[DFT-r2SCAN] (010)-oriented ScTi4N5 surface (Immm, #71) (remark: on (010), with the saddle 0.45 eV below the gas): activation barrier E_a for dissociative adsorption of H2O(g) calculated with the r2SCAN functional = 0.00 eV